BN (space group No. 216), S_N-v_B by PBE0 -> pair binding energy ((S_N–v_B)¹⁺ from S_N¹⁺ + v_B⁰, positive means attraction) 2.43 eV, pair binding energy ((S_N–v_B)¹⁻ from S_N¹⁺ + v_B²⁻, positive means attraction) 4.21 eV
4H-SiC, F_C-N_C by HSE06 -> pair binding energy (Fermi energy at mid-gap, positive means attraction) -0.26 eV, pair binding energy (Fermi energy at the conduction band edge, positive means attraction) 1.34 eV, pair binding energy (neutral pair from neutral constituents, positive means attraction) 1.33 eV
HfZrO4 (space group No. 7), Al_Zr-La_Hf, compositionally ordered alloy by PBE0 -> pair binding energy ((Al_Zr–La_Hf)²⁻ from Al_Zr¹⁻ + La_Hf¹⁻, positive means attraction) 0.13 eV
hexagonal La2O3 (space group No. 164), F_O-Si_La by HSE06 -> pair binding energy ((F_O–Si_La)²⁺ from F_O¹⁺ + Si_La¹⁺, positive means attraction) 0.23 eV, pair binding energy ((F_O–Si_La)⁰ from F_O¹⁺ + Si_La¹⁻, positive means attraction) 0.43 eV
monoclinic HfO2, In_Hf-Si_Hf by HSE06 (remark: the host may rearrange around In_Hf–Si_Hf(+1)) -> pair binding energy ((In_Hf–Si_Hf)¹⁺ from In_Hf⁰ + Si_Hf¹⁺, positive means attraction) 0.63 eV
diamond-cubic Ge (space group No. 227), H_i-O_i by HSE06 -> pair binding energy ((H_i–O_i)¹⁺ from H_i¹⁺ + O_i⁰, positive means attraction) 1.04 eV
alpha-Al2O3 (space group R-3c), Ga on Al's site next to N on O's site by HSE06 (remark: Ga_Al–N_O(+4) may not be converged; N_O(+4) may not be converged) -> pair binding energy ((Ga_Al–N_O)⁴⁺ from Ga_Al⁰ + N_O⁴⁺, positive means attraction) 0.30 eV
rutile TiO2 (space group P42/mnm), Mg on Ti's site next to interstitial H by HSE06 (remark: sensitive to the host's soft mode; the host may rearrange around Mg_Ti–H_i(+1)) -> pair binding energy ((Mg_Ti–H_i)¹⁺ from Mg_Ti⁰ + H_i¹⁺, positive means attraction) 0.30 eV
rutile GeO2 (space group No. 136), v_Ge-H_i by r2SCAN (remark: the host may rearrange around v_Ge–H_i(+1); v_Ge–H_i can rearrange into a lower defect; v_Ge(0) can rearrange into a lower defect; the host may rearrange around v_Ge(0); v_Ge can rearrange into a lower defect) -> pair binding energy ((v_Ge–H_i)¹⁺ from v_Ge⁰ + H_i¹⁺, positive means attraction) 1.68 eV
C (space group No. 227), Mg_C-C_i by HSE06 (remark: Mg_C–C_i(0) has rearranged away from the named sites) -> pair binding energy (neutral pair from neutral constituents, positive means attraction) 4.95 eV
cubic Y2O3 (space group Ia-3), Si on Y's site next to interstitial H by HSE06 (remark: Si_Y–H_i(-2) has rearranged away from the named sites) -> pair binding energy ((Si_Y–H_i)²⁻ from Si_Y¹⁻ + H_i¹⁻, positive means attraction) -0.19 eV
InGaZnO4 (space group No. 10), N_O-W_In, compositionally ordered alloy by HSE06 (remark: N_O–W_In(+7) has rearranged away from the named sites; N_O–W_In(+7) may not be converged; N_O(+4) may not be converged; W_In(+3) may not be converged) -> pair binding energy ((N_O–W_In)⁷⁺ from N_O⁴⁺ + W_In³⁺, positive means attraction) -2.42 eV
zincblende SiGe (space group No. 216), As_Si-B_Si, compositionally ordered alloy by HSE06 (remark: As_Si–B_Si(0) can rearrange into a lower defect; B_Si(-1) can rearrange into a lower defect) -> pair binding energy (Fermi energy at the valence band edge, positive means attraction) 0.33 eV, pair binding energy (Fermi energy at mid-gap, positive means attraction) 0.33 eV, pair binding energy (Fermi energy at the conduction band edge, positive means attraction) 0.33 eV, pair binding energy (neutral pair from neutral constituents, positive means attraction) 1.43 eV
HfSiO4 (space group No. 141), v_Si-H_i by PBE0 (remark: v_Si(-4) may not be converged; v_Si can rearrange into a lower defect) -> pair binding energy ((v_Si–H_i)³⁻ from v_Si⁴⁻ + H_i¹⁺, positive means attraction) 3.85 eV
diamond cubic Si, Ga_Si-Sb_Si by r2SCAN -> pair binding energy ((Ga_Si–Sb_Si)⁰ from Ga_Si¹⁻ + Sb_Si¹⁺, positive means attraction) 0.62 eV
zinc-blende CdTe (space group F-43m), Na on Cd's site next to P on Te's site by HSE06 (remark: the host may rearrange around Na_Cd–P_Te(+2); the host may rearrange around P_Te(+1)) -> pair binding energy (Fermi energy at the valence band edge, positive means attraction) 0.94 eV
wurtzite BeO, F_O-H_i by HSE06 -> pair binding energy ((F_O–H_i)²⁺ from F_O¹⁺ + H_i¹⁺, positive means attraction) -0.71 eV, pair binding energy ((F_O–H_i)⁰ from F_O¹⁺ + H_i¹⁻, positive means attraction) 1.60 eV, pair binding energy ((F_O–H_i)²⁻ from F_O¹⁻ + H_i¹⁻, positive means attraction) 0.15 eV
wurtzite GaN, Fe_Ga-Ga_i by HSE06 (remark: Fe_Ga–Ga_i(+2) has rearranged away from the named sites) -> pair binding energy (Fermi energy at mid-gap, positive means attraction) 2.81 eV
monoclinic ZrO2 (space group P21/c), Hf on Zr's site next to interstitial F by r2SCAN (remark: Hf_Zr–F_i can rearrange into a lower defect; F_i can rearrange into a lower defect) -> pair binding energy ((Hf_Zr–F_i)¹⁻ from Hf_Zr⁰ + F_i¹⁻, positive means attraction) 0.00 eV
ZB InP, Se_P-Se_P by HSE06 -> pair binding energy (Fermi energy at the valence band edge, positive means attraction) -0.28 eV, pair binding energy (Fermi energy at mid-gap, positive means attraction) -0.28 eV, pair binding energy (Fermi energy at the conduction band edge, positive means attraction) -0.28 eV, pair binding energy (neutral pair from neutral constituents, positive means attraction) -0.28 eV
alpha-quartz SiO2 (space group No. 154), As_Si-Mg_Si by HSE06 (remark: As_Si–Mg_Si(-3) has rearranged away from the named sites; the host may rearrange around As_Si–Mg_Si(-3); As_Si–Mg_Si(-3) may not be converged) -> pair binding energy (Fermi energy at the conduction band edge, positive means attraction) -1.46 eV
monoclinic Ga2O3, In_Ga-H_i by PBE0 -> pair binding energy ((In_Ga–H_i)¹⁺ from In_Ga⁰ + H_i¹⁺, positive means attraction) 0.05 eV
molybdenite (MoS2) (space group No. 194), Ti_Mo-v_Mo by HSE06 -> pair binding energy (Fermi energy at the valence band edge, positive means attraction) 0.91 eV, pair binding energy (Fermi energy at mid-gap, positive means attraction) 0.54 eV, pair binding energy (neutral pair from neutral constituents, positive means attraction) 0.91 eV
zincblende GaP (space group No. 216), O_P-Si_Ga by HSE06 (remark: O_P–Si_Ga(-2) has rearranged away from the named sites) -> pair binding energy ((O_P–Si_Ga)²⁻ from O_P¹⁻ + Si_Ga¹⁺ + 2 e⁻, positive means attraction) 1.58 eV